First-principles data

We ran DFT-r2SCAN on InTi2BaO6 [Cm] (on the lattice of BaTi2AlO6) and found that its average nearest-neighbor distance is 1.955 Å and its average of the 6 shortest interatomic distances from the In site is 2.095 Å.

When a (110) film of Zr3RhN (about 9 Å thick (on the ordered crystal's own axes), with Ti for the outermost Zr) is calculated with DFT-PBEsol, the average nearest-neighbor distance is 2.230 Å, the geometric thickness (center to center of the outermost atoms) is 7.875 Å and the minimum distance d_min from a substitution site to any atom in the rest of the slab is 1.921 Å.

When actinium oxychloride (1 0 0) [P4/nmm] (6.3 Å film) is calculated with DFT-HSE06, the average nearest-neighbor distance is 2.630 Å, the slab thickness d between the centres of the outermost atoms is 4.211 Å and the smallest interatomic separation is 2.355 Å.

We ran DFT-r2SCAN on AuHf3N [Pm-3m] (+2% biaxial strain in the (110) plane, other dimensions held) and found that its average nearest-neighbor distance is 2.396 Å, its shortest N–neighbor distance in the first coordination shell is 2.215 Å and its first-shell N bond distance (max.) is 2.237 Å.

We ran DFT-r2SCAN on BaAs [P-6m2] (on the lattice of BaSb) and found that its average nearest-neighbor distance is 3.116 Å and its mean radius of the first coordination shell around the arsenic site is 2.639 Å.

We ran DFT-r2SCAN on SrNi2Ga2 [I4/mmm] (on the lattice of SrNi2Si2) and found that its average nearest-neighbor distance is 2.507 Å and its average of the 4 shortest interatomic distances from the Ga site is 2.337 Å.

We ran DFT-PBEsol on CrHf2Si2 (1 0 0) [P4/mbm] (16.0 Å film) and found that its average nearest-neighbor distance is 2.513 Å, its slab thickness d between the centres of the outermost atoms is 14.88 Å and its smallest interatomic separation is 2.399 Å.

When Al2Ga3N4P [Cm] (+2% biaxial strain in the (010) plane, other dimensions held) is calculated with DFT-r2SCAN, the average nearest-neighbor distance is 1.993 Å, the shortest P–neighbor distance in the first coordination shell is 2.257 Å and the first-shell P bond distance (max.) is 2.310 Å.

When Ru11Si5 [Pm-3m] (on the lattice of Fe11Si5) is calculated with DFT-r2SCAN, the average nearest-neighbor distance is 2.353 Å and the average of the 8 shortest interatomic distances from the Ru site is 2.406 Å.

When SrCs2F4 [I4/mmm] (+1% biaxial strain in the (001) plane, other dimensions held) is calculated with DFT-r2SCAN, the average nearest-neighbor distance is 2.529 Å, the shortest Cs–neighbor distance in the first coordination shell is 2.868 Å and the first-shell Cs bond distance (max.) is 2.868 Å.

We ran DFT-PBEsol on NiMn2Cr (1 1 0) [P4/mmm] (8.2 Å film) (remark: doubtful) and found that its average nearest-neighbor distance is 2.414 Å, its slab thickness d between the centres of the outermost atoms is 6.316 Å and its smallest interatomic separation is 2.377 Å.

We ran DFT-HSE06 on orthorhombic SnWO4 (+3% shear strain between [001] and [100]) and found that its average nearest-neighbor distance is 1.888 Å, its shortest Sn–neighbor distance in the first coordination shell is 2.186 Å and its first-shell Sn bond distance (max.) is 2.394 Å.

When CdZn6S7 [R3m] (+5.4% shear strain between [11-20] and [0001]) is calculated with DFT-HSE06, the average nearest-neighbor distance is 2.358 Å, the shortest S–neighbor distance in the first coordination shell is 2.343 Å and the first-shell S bond distance (max.) is 2.538 Å.

We ran DFT-r2SCAN on BiLu2O2 (1 0 1) [I4/mmm] (7.2 Å film) and found that its average nearest-neighbor distance is 2.333 Å, its slab thickness d between the centres of the outermost atoms is 5.799 Å and its smallest interatomic separation is 2.058 Å.

We ran r2SCAN+D3(BJ) on orthorhombic molybdenum hexafluoride and found that its average nearest-neighbor distance is 1.836 Å, its shortest Mo–neighbor distance in the first coordination shell is 1.834 Å and its first-shell Mo bond distance (max.) is 1.839 Å.

When GaCsSe2-mC16 [C2/c] (on the lattice of CsAlSe2) is calculated with DFT-r2SCAN, the average nearest-neighbor distance is 2.759 Å and the average of the 4 shortest interatomic distances from the Ga site is 2.414 Å.

When Sr2CaSn3O9 [Pm] (on the lattice of Sr2CaTi3O9) is calculated with DFT-r2SCAN, the average nearest-neighbor distance is 2.065 Å and the average of the 6 shortest interatomic distances from the Sn site is 2.002 Å.

We ran DFT-r2SCAN on CuNa5N2 [I4/mmm] (+1% uniaxial strain along [001], other dimensions held) and found that its average nearest-neighbor distance is 2.170 Å, its shortest Na–neighbor distance in the first coordination shell is 2.269 Å and its first-shell Na bond distance (max.) is 2.381 Å.

When a 2D form of Zr3S2Se4 [C2/m] (3 layers) is calculated with r2SCAN+D3(BJ), the average nearest-neighbor distance is 2.610 Å, the geometric thickness (center to center of the outermost atoms) is 15.43 Å and the mean interlayer spacing ⟨d⟩ is 6.114 Å.

When Sn3SeTe2 [I4/mmm] (on the lattice of Ge3SeTe2) is calculated with DFT-r2SCAN, the average nearest-neighbor distance is 2.873 Å and the average of the 6 shortest interatomic distances from the Sn site is 2.935 Å.

We ran DFT-r2SCAN on Ru5Nb3Ti2 [P4/mmm] (+3% shear strain between [001] and [110]) and found that its average nearest-neighbor distance is 2.647 Å, its shortest Ru–neighbor distance in the first coordination shell is 2.614 Å and its first-shell Ru bond distance (max.) is 3.334 Å.

When SnNi2Ba2SbGe4 [Amm2] (on the lattice of Ba2Pt2SnSbGe4) is calculated with DFT-r2SCAN, the average nearest-neighbor distance is 2.744 Å and the average of the 5 shortest interatomic distances from the Ni site is 2.552 Å.

When Pt2Zr2Se7Te [P3m1] (+3.6% shear strain between [1-100] and [11-20]) is calculated with r2SCAN+D3(BJ), the average nearest-neighbor distance is 2.608 Å, the shortest Te–neighbor distance in the first coordination shell is 2.606 Å and the first-shell Te bond distance (max.) is 2.621 Å.

When the (11-20) surface of ScZn2 [P6/mmm] (6.4 Å film) is calculated with DFT-r2SCAN, the average nearest-neighbor distance is 2.639 Å, the slab thickness d between the centres of the outermost atoms is 4.368 Å and the smallest interatomic separation is 2.492 Å.